Calculated properties

formula, symmetry, system, theory, result
Cr4TaSc, "F-43m, #216", -, r2SCAN meta-GGA, interband ε2 (3 eV) 18; interband ε2 (5 eV) 9.2
Zn3Mo3N, "Fd-3m, #227", -, HSE06 hybrid DFT, largest atomic moment 0.07 μB; magnetisation 0.04 T
NiPbO3, "Pnma, #62", -, HSE06 hybrid DFT, volume 11 Å³/atom
Ni3Pd2, R-3m, -, DFT (PBEsol), bulk modulus 212 GPa
Mn3FeB2, Fmm2, "double counting: fixed, bands: pbesol, kelvin: 600", "PBEsol+DMFT at 600 K with a fixed double counting, paramagnetic", "paramagnet's gap by DMFT 0.0 eV; mass enhancement by DMFT 2.48; electronic heat capacity coefficient γ by DMFT, per formula unit 54.7 mJ/(mol K²); lasting local moment by DMFT 1.37 μB; instantaneous local moment by DMFT 2.41 μB"
GaNiMn, "P63/mmc, #194", -, DFT (PBEsol), net magnetic moment 1.0 μB/atom
Na4Mg(SCN)6, P-31c, -, r2SCAN meta-GGA, mean Bader basin volume (Na) 10.2 Å³; mean Bader basin volume (Mg) 4.8 Å³; mean Bader basin volume (C) 11.3 Å³; mean Bader basin volume (N) 20.4 Å³; mean Bader basin volume (S) 32.7 Å³
In5Sr3, "Cmcm, #63", -, r2SCAN meta-GGA, highest phonon energy 19 meV